DFT results

[HSE06+SOC] trigonal Ca₂Bi₂Se₅ (P3̄m1, #164), free carriers (electrons): thermopower at 300 K for a doping level of 1e+18 cm⁻³ = -333 uV/K, thermopower at 300 K for a doping level of 1e+19 cm⁻³ = -156 uV/K, thermopower at 300 K for a doping level of 1e+20 cm⁻³ = -56 uV/K
[r2SCAN+SOC] hexagonal SrCuP (P6₃/mmc, #194), free carriers (electrons) (remark: The undoped crystal's own electrons and holes change the coefficient by 10 μV/K or more up to 10²⁰ per cm³ at 300 K, up to 10²⁰ at 600 K and up to 10²¹ at 900 K, and the second set's often at heavier doping and lower temperature too. Those values, of which some even have their sign reversed, hang on the overlap, and on giving electrons and holes the same relaxation time. r2SCAN can close a real gap. HSE06 gives these bands a gap of 0.35 eV): thermopower at 300 K for a doping level of 1e+18 cm⁻³ = 2 uV/K, thermopower at 300 K for a doping level of 1e+19 cm⁻³ = -3 uV/K, thermopower at 300 K for a doping level of 1e+20 cm⁻³ = -45 uV/K, thermopower at 300 K for a doping level of 1e+21 cm⁻³ = -46 uV/K
[r2SCAN+SOC] HfZrO4 (P21), electrons: thermopower at 300 K for a doping level of 1e+18 cm⁻³ = -710 uV/K, thermopower at 300 K for a doping level of 1e+19 cm⁻³ = -512 uV/K, thermopower at 300 K for a doping level of 1e+20 cm⁻³ = -319 uV/K, thermopower at 300 K for a doping level of 1e+21 cm⁻³ = -149 uV/K
[HSE06+SOC] monoclinic ordered RuSe₀.₅S₁.₅ (P2₁, #4), free carriers (electrons): thermopower at 300 K for a doping level of 1e+18 cm⁻³ = -367 uV/K, thermopower at 300 K for a doping level of 1e+19 cm⁻³ = -180 uV/K, thermopower at 300 K for a doping level of 1e+20 cm⁻³ = -53 uV/K
[r2SCAN+SOC] monoclinic Y₂MgTe₄ (C2/m, #12), p-type conduction (remark: The undoped crystal's own electrons and holes change the coefficient by 10 μV/K or more up to 10¹⁸ per cm³ at 900 K, and the second set's often at heavier doping and lower temperature too. Those values hang on the gap, and on giving electrons and holes the same relaxation time. r2SCAN usually makes a gap too narrow. HSE06 gives these bands a gap of 1.25 eV): thermopower at 300 K for a doping level of 1e+18 cm⁻³ = 418 uV/K, thermopower at 300 K for a doping level of 1e+19 cm⁻³ = 236 uV/K, thermopower at 300 K for a doping level of 1e+20 cm⁻³ = 112 uV/K, thermopower at 300 K for a doping level of 1e+21 cm⁻³ = 32 uV/K
[r2SCAN+SOC] AgHg2AlS4 (I-42m), electrons (remark: The undoped crystal's own electrons and holes change the coefficient by 10 μV/K or more up to 10¹⁸ per cm³ at 900 K, and the second set's often at heavier doping and lower temperature too. Those values hang on the gap, and on giving electrons and holes the same relaxation time. r2SCAN usually makes a gap too narrow. HSE06 gives these bands a gap of 1.55 eV): thermopower at 300 K for a doping level of 1e+18 cm⁻³ = -248 uV/K, thermopower at 300 K for a doping level of 1e+19 cm⁻³ = -92 uV/K, thermopower at 300 K for a doping level of 1e+20 cm⁻³ = -27 uV/K
[r2SCAN+SOC] HgS (P63/m), electrons (remark: The undoped crystal's own electrons and holes change the coefficient by 10 μV/K or more up to 10¹⁸ per cm³ at 300 K, up to 10¹⁹ at 600 K and up to 10¹⁹ at 900 K, and the second set's often at heavier doping and lower temperature too. Those values hang on the gap, and on giving electrons and holes the same relaxation time. r2SCAN usually makes a gap too narrow. HSE06 gives these bands a gap of 0.67 eV): thermopower at 300 K for a doping level of 1e+18 cm⁻³ = -143 uV/K, thermopower at 300 K for a doping level of 1e+19 cm⁻³ = -58 uV/K
[HSE06+SOC] tetragonal ZnGa₂Se₄ (P4̄2m, #111), free carriers (electrons): thermopower at 300 K for a doping level of 1e+18 cm⁻³ = -265 uV/K, thermopower at 300 K for a doping level of 1e+19 cm⁻³ = -102 uV/K, thermopower at 300 K for a doping level of 1e+20 cm⁻³ = -50 uV/K
[r2SCAN+SOC] Sr5As2P6 (C2/m), electrons: thermopower at 300 K for a doping level of 1e+18 cm⁻³ = -472 uV/K, thermopower at 300 K for a doping level of 1e+19 cm⁻³ = -290 uV/K, thermopower at 300 K for a doping level of 1e+20 cm⁻³ = -168 uV/K, thermopower at 300 K for a doping level of 1e+21 cm⁻³ = -52 uV/K
[r2SCAN+SOC] chalcopyrite In₀.₅Ga₀.₅P, p-type conduction: thermopower at 300 K for a doping level of 1e+18 cm⁻³ = 512 uV/K, thermopower at 300 K for a doping level of 1e+19 cm⁻³ = 319 uV/K, thermopower at 300 K for a doping level of 1e+20 cm⁻³ = 154 uV/K, thermopower at 300 K for a doping level of 1e+21 cm⁻³ = 45 uV/K
[HSE06+SOC] monoclinic CaMgSi₂O₆ (C2/c, #15), p-type conduction (remark: The holes are so heavy that they may hop rather than move in bands, which the calculation assumes): thermopower at 300 K for a doping level of 1e+18 cm⁻³ = 762 uV/K, thermopower at 300 K for a doping level of 1e+19 cm⁻³ = 564 uV/K, thermopower at 300 K for a doping level of 1e+20 cm⁻³ = 367 uV/K, thermopower at 300 K for a doping level of 1e+21 cm⁻³ = 178 uV/K
[HSE06+SOC] AlSiTe3 (P-31m), electrons: thermopower at 300 K for a doping level of 1e+18 cm⁻³ = -498 uV/K, thermopower at 300 K for a doping level of 1e+19 cm⁻³ = -302 uV/K, thermopower at 300 K for a doping level of 1e+20 cm⁻³ = -130 uV/K, thermopower at 300 K for a doping level of 1e+21 cm⁻³ = -47 uV/K